Task: estimate the rVV10 result for CS14 (R-3m, no. 166) (P = 1 GPa).
Answer: hole conductivity effective mass (directional harmonic mean) 3.035 mₑ

Task: estimate the rMS-RPBEl result for Mg2SeTe (P4/mmm, no. 123) (remark: doubtful).
Answer: hole conductivity effective mass (directional harmonic mean) 0.365 mₑ

Q: What does rVV10 give for C6H8As2O4S (P21/m, no. 11)?
A: The hole conductivity effective mass (directional harmonic mean) is 0.593 mₑ.

Task: estimate the PBEsol result for Hg3Mg5S5Se3 (P3m1) (remark: doubtful: the gap is so narrow that the bands may be inverted).
Answer: hole conductivity effective mass (directional harmonic mean) 0.234 mₑ

Q: What does r2SCAN+rVV10 give for SrClI (C2/m, no. 12) (constrained to the CaClI lattice)?
A: The hole conductivity effective mass (directional harmonic mean) is 1.026 mₑ.

Q: What does GAM give for CsMg2I5 (C2, no. 5) (remark: doubtful)?
A: The hole conductivity effective mass (directional harmonic mean) is 2.648 mₑ.

Q: What does PBEsol give for BaSrPb2Te4 (P2/m, no. 10)?
A: The hole conductivity effective mass (directional harmonic mean) is 0.317 mₑ, the isotropic shear modulus μ (Hill approximation) is 20.78 GPa, the polycrystalline Young's modulus (Hill) is 52.87 GPa, the ν_VRH is 0.272 and the longitudinal acoustic velocity (polycrystalline average) is 3.179 km s⁻¹.

Task: estimate the r²SCAN result for LaTlInBiSe4 (P2/m, no. 10).
Answer: hole conductivity effective mass (directional harmonic mean) 0.334 mₑ, isotropic shear modulus μ (Hill approximation) 19.47 GPa, polycrystalline Young's modulus (Hill) 49.94 GPa, energy relative to the composition-weighted average of LaIn2BiSe4 and LaTl2BiSe4 in their P2/m forms 5.276 meV/atom, ν_VRH 0.282 and longitudinal acoustic velocity (polycrystalline average) 3.127 km s⁻¹

Task: estimate the r2SCAN+D3(BJ)-ATM result for LiScSTe (Cc, no. 9) (remark: doubtful).
Answer: hole conductivity effective mass (directional harmonic mean) 2.737 mₑ

Q: What does rVV10 give for C12H8O4S4 (C2221, no. 20) (remark: doubtful)?
A: The hole conductivity effective mass (directional harmonic mean) is 8.529 mₑ.

Q: What does r²SCAN give for SnHg3S4 (I-42m, no. 121)?
A: The hole conductivity effective mass (directional harmonic mean) is 0.927 mₑ.

Q: What does r2SCAN+D3(BJ) give for montroydite (mercury monoxide) (remark: doubtful)?
A: The hole conductivity effective mass (directional harmonic mean) is 1.242 mₑ.

Q: What does mTASK give for K2NaSb (F-43m, no. 216)?
A: The hole conductivity effective mass (directional harmonic mean) is 0.909 mₑ.

Task: estimate the r2SCAN+rVV10 result for ZnGeTe2 (R3m).
Answer: hole conductivity effective mass (directional harmonic mean) 0.570 mₑ

Task: estimate the r²SCAN result for Y2HfO5 (Cmcm, no. 63) (ε_biax = +2.4% in the (001) plane).
Answer: hole conductivity effective mass (directional harmonic mean) 1.759 mₑ, strain energy per atom 16.21 meV/atom and average in-plane normal stress (+ tensile, − compressive) 7.006 GPa

Q: What does r²SCAN give for MgHg2Cd3S3Te3 (P31m)?
A: The hole conductivity effective mass (directional harmonic mean) is 0.220 mₑ, the highest Γ-point phonon frequency of the simulation cell is 358.4 cm^-1 and the energy relative to the composition-weighted average of MgCdSTe and HgCdSTe in their P3m1 forms is -0.080 meV/atom.

Q: What does HSE06+D3 give for LaFCl2 (R3m, no. 160) ([1-100] axis strained by +1.5%, remaining dimensions unchanged)?
A: The hole conductivity effective mass (directional harmonic mean) is 1.260 mₑ, the strain energy per atom is 1.600 meV/atom and the uniaxial stress (tension positive) is 1.522 GPa.

Task: estimate the LDA result for Sn2BiNbO6 (R3, no. 146).
Answer: hole conductivity effective mass (directional harmonic mean) 0.604 mₑ

Task: estimate the TASK result for Ge2SnSiO8 (Imm2, no. 44).
Answer: hole conductivity effective mass (directional harmonic mean) 1.348 mₑ

Task: estimate the LDA result for ScAs3Te6 (R3m, no. 160).
Answer: hole conductivity effective mass (directional harmonic mean) 0.184 mₑ, isotropic shear modulus μ (Hill approximation) 27.13 GPa, polycrystalline Young's modulus (Hill) 67.32 GPa, stiffness matrix element C11 96.35 GPa and stiffness matrix element C12 24.95 GPa

Task: estimate the r²SCAN result for SrTlO6Br (P312) (on the lattice of SrTlO6I) (remark: doubtful: two programs disagree under PBEsol).
Answer: hole conductivity effective mass (directional harmonic mean) 5.969 mₑ

Task: estimate the HLE17 result for GaBP2 (R3m, no. 160).
Answer: hole conductivity effective mass (directional harmonic mean) 0.304 mₑ